r2SCAN+U+rVV10 predicts that Co(HSeO3)2·2H2O (space group P21/c, no. 14) has a vibrational entropy (50 K) of 27 J/(mol K), a vibrational entropy (100 K) of 80 J/(mol K), a vibrational entropy (200 K) of 184 J/(mol K), a vibrational entropy (298 K) of 270 J/(mol K), a vibrational entropy (600 K) of 471 J/(mol K) and a vibrational entropy (1000 K) of 646 J/(mol K).